DFT results

SrRu<sub>2</sub>P<sub>2</sub> [I4/mmm] by r²SCAN -> average self-force constant of Sr 58 N/m, average self-force constant of Ru 278 N/m, average self-force constant of P 208 N/m